Computed values

Formula	Symmetry	Functional	Spin Hall conductivity in HSE06 [ħ/e S/cm]	Spin Hall conductivity in HSE06 with the spin along its own flow [ħ/e S/cm]
Ge2Po2Te3	R-3m	HSE06, intrinsic part, bands filled at 300 K	258	50